AlMgZnZr (space group Pmmm, #47)
functional: DFT (r2SCAN)
E_hull: 55 meV/atom
crystal binding energy relative to isolated atoms: 3.45 eV per atom
DOS at E_F: 0.35 per eV per atom
unenhanced Sommerfeld coefficient γ: 3.28 mJ/(mol K²)
mass per unit volume: 4.78 g/cm3

CrNPdW2 (space group P4/mmm, #123)
functional: PBEsol+DMFT
Sommerfeld coefficient γ: 15.150 mJ/(mol K²)

Au8In3Sr3 (space group C2/m, #12)
functional: DFT (r2SCAN)
E_hull: 2 meV/atom
crystal binding energy relative to isolated atoms: 3.49 eV per atom
DOS at E_F: 0.41 per eV per atom
unenhanced Sommerfeld coefficient γ: 13.4 mJ/(mol K²)
mass per unit volume: 10.93 g/cm3
formation energy with SOC: -0.637 eV per atom

InSc2 (space group P63/mmc, #194)
functional: DFT (r2SCAN)
E_hull: 0.0 meV/atom
crystal binding energy relative to isolated atoms: 3.96 eV per atom
DOS at E_F: 0.88 per eV per atom
unenhanced Sommerfeld coefficient γ: 6.21 mJ/(mol K²)
mass per unit volume: 4.92 g/cm3

GeMoSi (space group Pnma, #62)
functional: r²SCAN, harmonic
upper-to-lower edge frequency ratio of the lowest phonon band gap (r2SCAN, 1 if no gap): 1.02
vibrational zero-point energy at the r²SCAN level: 44.2 meV/atom
vib. entropy (298 K, r2SCAN): 72.6 J/(mol K)

RuCoCu2Al5 (space group Imm2), (010) surface, 6.2 Å film
functional: PBEsol+DMFT
Sommerfeld coefficient γ: 14.967 mJ/(mol K²)

BCaIrO5 (space group P-1, #2)
functional: DFT (r2SCAN)
E_hull: 79 meV/atom
crystal binding energy relative to isolated atoms: 5.70 eV per atom
DOS at E_F: 0.19 per eV per atom
unenhanced Sommerfeld coefficient γ: 3.52 mJ/(mol K²)
mass per unit volume: 6.45 g/cm3
formation energy with SOC: -2.019 eV per atom

Au4Ga3InY2 (space group P-4m2, #115)
functional: DFT (r2SCAN)
E_hull: 29 meV/atom
crystal binding energy relative to isolated atoms: 3.93 eV per atom
DOS at E_F: 0.43 per eV per atom
unenhanced Sommerfeld coefficient γ: 10.2 mJ/(mol K²)
mass per unit volume: 10.52 g/cm3
formation energy with SOC: -0.670 eV per atom

Fe2I8Na (space group C2/m, #12)
functional: r²SCAN+U+rVV10
E_hull: 125 meV/atom
DOS at E_F: 0.32 per eV per atom
unenhanced Sommerfeld coefficient γ: 8.4 mJ/(mol K²)
mass per unit volume: 4.41 g/cm3
formation energy with SOC: -0.377 eV per atom

NiCo2Nb4Se12 (space group C2/m)
functional: r²SCAN+rVV10
E_hull: 3 meV/atom
crystal binding energy relative to isolated atoms: 4.70 eV per atom
DOS at E_F: 0.16 per eV per atom
unenhanced Sommerfeld coefficient γ: 7.2 mJ/(mol K²)
mass per unit volume: 6.22 g/cm3

magnesium thiochromite (MgCr2S4) (space group Fd-3m, #227)
functional: DFT (r2SCAN)
vibrational entropy S_vib at T = 50 K: 7.7 J/(mol K)
vibrational entropy S_vib at T = 100 K: 35.0 J/(mol K)
vibrational entropy S_vib at T = 200 K: 105.7 J/(mol K)
vibrational entropy S_vib at T = 298 K: 162.4 J/(mol K)
vibrational entropy S_vib at T = 600 K: 275.1 J/(mol K)
vibrational entropy S_vib at T = 1000 K: 362.6 J/(mol K)

CuGaY2 (space group P4/mmm, #123)
functional: DFT (r2SCAN)
E_hull: 60 meV/atom
crystal binding energy relative to isolated atoms: 4.19 eV per atom
DOS at E_F: 0.61 per eV per atom
unenhanced Sommerfeld coefficient γ: 5.76 mJ/(mol K²)
mass per unit volume: 5.91 g/cm3